{"formula": "SrLaScZrO6", "sg": "Pc", "xc": "r²SCAN", "net moment per formula unit [μB]": 0.00}
{"formula": "RaGe3", "sg": "P63/mmc", "xc": "r²SCAN+rVV10", "net moment per formula unit [μB]": 0.00}
{"formula": "ZrMnGe", "sg": "I4/mmm", "xc": "BEEF-vdW", "remark": "other calculations of this phase find no net moment", "total spin moment [μB/formula unit]": 2.48}
{"formula": "MnCu2O3", "sg": "Pmmn", "xc": "r²SCAN", "magnetic moment [μB/formula unit]": 0.00}